First-principles data

With PET-MAD-S 1.6 (machine-learned potential), we obtain for neutral Al_i in RuAl5 [I4/mcm] (24-site supercell, μ_Ru at the Ru-rich limit) a formation energy of 1.35 eV.
With r2SCAN+rVV10, we obtain for neutral V_Se in Bi3Se4 [R-3m] (6c site (0, 0, 0.29), under Se-rich conditions) (remark: ends as Bi on Se's site beside a vacancy of Bi) a formation energy of -0.25 eV.
Calculations on neutral V_Pt in BaPt2Ga2 [P21/c] (lattice site 4e, (x, y, z) = (0.37, 0.6, 0.89), at the Pt-rich chemical potential) with r2SCAN yield a formation energy of 2.14 eV.
Calculations on neutral As_i in InAl5As6 [C2] (vs. pure elements, 48 atoms/cell) with TM (remark: doubtful: it includes the strain energy of another functional's geometry) yield a formation energy of 2.67 eV.
With HSE06, we obtain for neutral V_O (site 2 of 3) in clinopyroxene CoGeO3 (vs. pure elements, 40 atoms/cell) a formation energy of 3.62 eV.
With r2SCAN+SOC, we obtain for neutral V_Te (next to 2 Hg and 2 Zn) in ordered Mg0.4Hg0.2Zn0.4Te [Imm2] (vs. pure elements, 30 atoms/cell) (remark: doubtful: it includes the strain energy of another functional's geometry) a formation energy of 1.87 eV.
Calculations on neutral Ca_Al in CaCu2Al [P63/mmc] (vs. pure elements, 32 atoms/cell) with SevenNet-l3i5 (machine-learned potential) yield a formation energy of 1.92 eV.
Calculations on neutral Mg_Cu in SrMgCu2 [P63/mmc] (vs. pure elements, 32 atoms/cell) with r2SCAN+SOC (remark: doubtful: it includes the strain energy of another functional's geometry) yield a formation energy of 0.49 eV.
With optPBE-vdW, we obtain for a neutral F interstitial in PbCd2Se3 [C2/c] (36-atom cell, from the pure elements) (remark: doubtful: it includes the strain energy of another functional's geometry) a formation energy of -1.78 eV.
Calculations on neutral Ge_As in La4GeAsS2 [P2/m] (vs. pure elements, 32 atoms/cell) with r2SCAN yield a formation energy of 1.86 eV.
With optB88-vdW, we obtain for neutral S_Sn in PdSnS4 [C2/m] (vs. pure elements, 36 atoms/cell) (remark: doubtful: it includes the strain energy of another functional's geometry) a formation energy of 2.11 eV.
Calculations on neutral V_Al in Zr5Al2Sb [Fmmm] (vs. pure elements, 32 atoms/cell) with r2SCAN yield a formation energy of 2.59 eV.
With rVV10, we obtain for neutral V_Sn in ZrSnPtS6 [Cm] (vs. pure elements, 36 atoms/cell) a formation energy of 3.42 eV.
With HSE06, we obtain for neutral Ru_Sc (next to 1 Ga, 7 Ru and 6 Sc) in Sc4Ru3Ga [R-3m] (vs. pure elements, 32 atoms/cell) (remark: doubtful: it includes the strain energy of another functional's geometry) a formation energy of 2.58 eV.
Calculations on neutral V_Ag in Ag2SiS3 [Cmc21] (in the silver-rich limit) with r2SCAN yield a formation energy of 0.75 eV.
With rev-vdW-DF2, we obtain for neutral Pt_i in Sr2RuPt3Ge4 [P-4m2] (vs. pure elements, 30 atoms/cell) (remark: doubtful: it includes the strain energy of another functional's geometry) a formation energy of 2.17 eV.